DFT results

| crystal | symmetry | system | functional | remark | result | experiment |
|---|---|---|---|---|---|---|
| NaH(100)/WO3(001) stack | - | - | r2SCAN+rVV10 | - | work of separation W_sep 0.36 J/m²; shortest distance across the interface 2.44 Å; interface dipole (ID) -2.06 eV | - |
| BiYO2I2 | P4mm | - | r2SCAN+rVV10 | - | basal-plane hole effective mass 0.48 m₀ | - |
| Zn3Au12Ag | P4/mmm | - | r2SCAN meta-GGA | - | N(E_F) with SOC 0.32 per eV per atom | - |
| BrF5 | Cmc2_1 | - | r2SCAN+rVV10 | - | V_zz at the Br nucleus -26.6 ×10²¹ V/m²; EFG asymmetry (Br) 0.10; Br NQCC (absolute value) 199 MHz; max. NQR freq. (Br) 99.6 MHz | - |
| ScYN2 | R-3m | neutral Y vacancy (V_Y), supercell size: 28 atoms, reference: pure elements | HSE06 hybrid DFT | doubtful: it includes the strain energy of another functional's geometry | energy of formation 10.0 eV | - |
| FeMg/a-Al2O3 interface | - | - | r2SCAN with HSE06 band edges | a learned potential made the glass; doubtful | E_F − E_v at the interface 4.809 eV | - |
| Hg6Cs2S7 | P4_2nm | geometry from r2SCAN plus rVV10 nonlocal correlation | HISS | - | computed bandgap 1.9 eV | band gap 1.64 eV (direct) |
| Rh3DyC | Pm-3m | - | r2SCAN meta-GGA | - | bulk modulus B 216 GPa | - |